| Crystal | Symmetry | Method | Tuned percentage of short-range HF exchange [%] | Spread Ω of the Wannier function used in the optimal tuning [Å²] |
|---|---|---|---|---|
| ZnBaO<sub>2</sub> | P3<sub>1</sub>21 | an optimally tuned hybrid (PBE-based) | 24.3 | 1.55 |
| ordered Ge<sub>0.5</sub>Si<sub>0.5</sub>O<sub>2</sub> | P3<sub>1</sub>21 | an optimally tuned hybrid (PBE-based) | 34.9 | 1.43 |
| ordered Mg<sub>0.2</sub>Zn<sub>0.8</sub>O | P3m1 | an optimally tuned hybrid (PBE-based) | 36.7 | 0.88 |